Simulation summary

r2SCAN+SOC gives NiAs-type CrTe (P63/mmc) a MAE/V of 1.74 MJ/m³, a magnetic anisotropy energy (MAE) of 0.52 meV per magnetic atom, a magnetic anisotropy field HK of 4.5 T, a dimensionless magnetic hardness (κ) of 1.51, a theoretical (BH)_max of 192 kJ/m³ and a spin magnetisation of 0.98 T. Experimentally, CrTe (P63/mmc) has a magnetic anisotropy constant of -0.15 MJ/m³ (hexagonal, 283 K, K1) and a saturation magnetisation of 0.31 T (NiAs type, 293 K).